Task: estimate the PET-OMat-S (machine-learned potential) result for monoclinic Ca2PdIr3Ge2P2 [No. 5].
Answer: unit cell volume 349.2 Å³, number of atoms in the cell 20 and volume per atom 17.46 Å³

Task: estimate the vdW-DF3-opt2 result for rhombohedral ScPt2Ga4 [No. 166].
Answer: unit cell volume (hexagonal axes) 350.1 Å³ and number of formula units Z 3

Q: What does MACE-MPA-0 (machine-learned potential) give for Pt2IrAg [Pmmm]?
A: The cell volume V (4 atoms) is 62.71 Å³.

Q: What does r²SCAN give for Sr2SiGeO6 [P21]?
A: The cell volume is 292.8 Å³ and the number of atoms in the cell is 20.

Task: estimate the MACE-MPA-0 (machine-learned potential) result for rhombohedral SrSn2Sb2 [No. 166].
Answer: cell volume V (hexagonal axes, Z = 3) 496.0 Å³

Task: estimate the r2SCAN+U result for triclinic Cs3InNb4W4O24 [No. 1].
Answer: unit-cell volume (Z = 2) 1135 Å³ and volume per atom 15.77 Å³

Q: What does GGA-PBEsol give for tetragonal ordered Mg0.5Zn0.5Pd [No. 123]?
A: The conventional cell volume (4 atoms) is 58.36 Å³.

Task: estimate the PET-MAD-S 1.6 (machine-learned potential) result for trigonal ScGaAlN3 [No. 156].
Answer: unit-cell volume 57.75 Å³ and number of formula units Z 1

Q: What does HSE give for tetragonal Ba2Ca2SbTe2Cl [No. 139]?
A: The unit cell volume (16 atoms) is 606.2 Å³.

Task: estimate the GGA-PBEsol result for tetragonal Ta6IrPd [No. 139].
Answer: cell volume V 268.8 Å³, number of atoms in the cell 16 and volume per atom 16.80 Å³

Task: estimate the HSEsol result for monoclinic Cd3HgZn2Se6 [No. 8].
Answer: unit cell volume 623.4 Å³, number of formula units Z 2 and volume per atom 25.97 Å³

Task: estimate the MACE-MPA-0+D3(BJ) (machine-learned potential) result for tetragonal Na5PO4Te [No. 129].
Answer: unit cell volume 403.5 Å³ and number of atoms in the cell 22

Task: estimate the r2SCAN+U+rVV10 result for Fe3SbO6 [P-3].
Answer: conventional cell volume (Z = 2) 282.4 Å³

Q: What does r²SCAN give for rhombohedral Cr2S3 [No. 148]?
A: The unit-cell volume (hexagonal axes) is 516.6 Å³, the number of formula units Z is 6 and the volume per atom is 17.22 Å³.

Task: estimate the PET-MAD-S 1.6 (machine-learned potential) result for tetragonal NaLiSe [No. 131].
Answer: cell volume V (6 atoms) 133.5 Å³

Task: estimate the r2SCAN+rVV10 result for monoclinic C4H6O3 [No. 14].
Answer: unit cell volume (Z = 4) 415.5 Å³ and volume per atom 7.990 Å³